First-principles data

According to r2SCAN+rVV10, SrNa4Sb2 (space group R-3m, No. 166) has a volume of the unit cell (hexagonal axes) of 618.0 Å³ and a number of atoms in the cell of 21.